| Compound | Space group | Theory | Result |
|---|---|---|---|
| GaSeF | Pnnm | r²SCAN+rVV10 | electron effective mass m* (in-plane) 0.26 mₑ; electron DOS effective mass 0.29 mₑ; electron effective density of states (Nc) at 300 K 3.9e+18 cm⁻³; E_CB2 − E_CB1 0.51 eV; hole effective mass 1.2 mₑ; in-plane hole mass 4.3 mₑ |
| KHgBr2Cl | P21/m | r²SCAN+rVV10 | electron effective mass m* (in-plane) 0.39 mₑ; electron DOS effective mass 0.46 mₑ; electron effective density of states (Nc) at 300 K 7.8e+18 cm⁻³; E_CB2 − E_CB1 0.54 eV; hole effective mass 2.4 mₑ; in-plane hole mass 2.5 mₑ |
| Ge3AsP2 | C2/m | r²SCAN+rVV10 | electron effective mass m* (in-plane) 0.32 mₑ; electron DOS effective mass 0.73 mₑ; electron effective density of states (Nc) at 300 K 1.6e+19 cm⁻³; E_CB2 − E_CB1 0.27 eV; hole effective mass 0.37 mₑ; in-plane hole mass 0.63 mₑ |
| C6H8MnN10O2 | Aea2 | r²SCAN+rVV10 | electron effective mass m* (in-plane) 5.5 mₑ; electron DOS effective mass 6.4 mₑ; electron effective density of states (Nc) at 300 K 4.1e+20 cm⁻³; energy separation to the next conduction band of the same spin 0.27 eV; hole DOS effective mass 22 mₑ; 300 K effective density of valence-band states NV 2.6e+21 cm⁻³ |
| CuP4Se4I | Cmce | r²SCAN+rVV10 | electron effective mass m* (in-plane) 1.5 mₑ; electron DOS effective mass 3.4 mₑ; electron effective density of states (Nc) at 300 K 1.6e+20 cm⁻³; E_CB2 − E_CB1 0.00 eV; hole effective mass 1.1 mₑ; in-plane hole mass 0.80 mₑ |
| C10H18O4Pb | P-1 | r²SCAN+rVV10 | electron effective mass m* (in-plane) 2.1 mₑ; electron DOS effective mass 2.7 mₑ; electron effective density of states (Nc) at 300 K 1.1e+20 cm⁻³; E_CB2 − E_CB1 0.21 eV; hole effective mass 3.3 mₑ; in-plane hole mass 2.2 mₑ |
| C8H8Cu3I3N6S | P-1 | r²SCAN+rVV10 | electron effective mass m* (in-plane) 3.5 mₑ; electron DOS effective mass 5.4 mₑ; electron effective density of states (Nc) at 300 K 3.2e+20 cm⁻³; E_CB2 − E_CB1 0.00 eV; hole effective mass 7.7 mₑ; in-plane hole mass 5.2 mₑ |
| U(C2O4)2·2H2O | C2/c | r²SCAN+rVV10 | electron effective mass m* (in-plane) 5.5 mₑ; electron DOS effective mass 6.7 mₑ; electron effective density of states (Nc) at 300 K 4.3e+20 cm⁻³; energy separation to the next conduction band of the same spin 0.00 eV; separation between Ec↑ and Ec↓ 0.94 eV; hole effective mass 41 mₑ |
| C2H7GdO8S | P-1 | r²SCAN+rVV10 | electron effective mass m* (in-plane) 45 mₑ; electron DOS effective mass 18 mₑ; electron effective density of states (Nc) at 300 K 1.9e+21 cm⁻³; energy separation to the next conduction band of the same spin 0.00 eV; separation between Ec↑ and Ec↓ 0.68 eV; hole effective mass 24 mₑ |
| TlGeON | Pca21 | r²SCAN+rVV10 | electron effective mass m* (in-plane) 0.42 mₑ; electron DOS effective mass 1.5 mₑ; electron effective density of states (Nc) at 300 K 4.5e+19 cm⁻³; E_CB2 − E_CB1 0.00 eV; hole effective mass 2.3 mₑ; in-plane hole mass 1.6 mₑ |
| C20H20CoN2O8 | P-1 | r²SCAN+rVV10 | electron effective mass m* (in-plane) 3.9 mₑ; electron DOS effective mass 5.0 mₑ; electron effective density of states (Nc) at 300 K 2.8e+20 cm⁻³; energy separation to the next conduction band of the same spin 0.11 eV; hole DOS effective mass 17 mₑ; 300 K effective density of valence-band states NV 1.7e+21 cm⁻³ |
| sodium tetrafluoroantimonate (NaSbF4) | P21/c | r²SCAN+rVV10 | electron effective mass m* (in-plane) 0.99 mₑ; electron DOS effective mass 2.2 mₑ; electron effective density of states (Nc) at 300 K 8.2e+19 cm⁻³; E_CB2 − E_CB1 0.31 eV; hole effective mass 2.9 mₑ; in-plane hole mass 3.5 mₑ |
| C3H7KN8O4 | P-1 | r²SCAN+rVV10 | electron effective mass m* (in-plane) 22 mₑ; electron DOS effective mass 15 mₑ; electron effective density of states (Nc) at 300 K 1.5e+21 cm⁻³; E_CB2 − E_CB1 0.00 eV; hole effective mass 7.1 mₑ; in-plane hole mass 6.6 mₑ |
| C13H12Cl2N4OPb | P-1 | r²SCAN+rVV10 | electron effective mass m* (in-plane) 2.7 mₑ; electron DOS effective mass 4.1 mₑ; electron effective density of states (Nc) at 300 K 2.1e+20 cm⁻³; E_CB2 − E_CB1 0.06 eV; hole effective mass 4.5 mₑ; in-plane hole mass 5.5 mₑ |
| TlHg2PuBr8 (thallium mercury plutonium bromide) | P-1 | r²SCAN+rVV10 | electron effective mass m* (in-plane) 31 mₑ; electron DOS effective mass 13 mₑ; electron effective density of states (Nc) at 300 K 1.2e+21 cm⁻³; energy separation to the next conduction band of the same spin 0.00 eV; separation between Ec↑ and Ec↓ 0.06 eV; hole DOS effective mass 18 mₑ |